[DFT-PBEsol] ScGaN2 (space group Cm): unit cell volume = 197.8 Å³, number of formula units Z = 4
[DFT (LDA)] AlBN2 (space group P-6m2): unit cell volume = 189.2 Å³, number of atoms in the cell = 16
[DFT (LDA)] Be2Si2As3P (space group C2): unit cell volume = 285.9 Å³, number of formula units Z = 2
[DFT-PBEsol] SnGe8Pb3 (space group Pmm2): unit cell volume (12 atoms) = 336.3 Å³
[SevenNet-0+D3(BJ) (machine-learned potential)] La3LuO4Bi4S8 (space group I4mm): unit cell volume (Z = 2) = 878.2 Å³
[DFT-PBE] chalcopyrite LiInSe2: unit cell volume = 432.9 Å³, number of formula units Z = 4
[r²SCAN+rVV10] K2HfBr6 (space group Fm-3m): unit cell volume = 1149 Å³, number of atoms in the cell = 36
[MACE-MPA-0 (machine-learned potential)] NiFe6Ge6 (space group Immm): unit cell volume = 348.1 Å³, number of formula units Z = 2, volume per atom = 13.39 Å³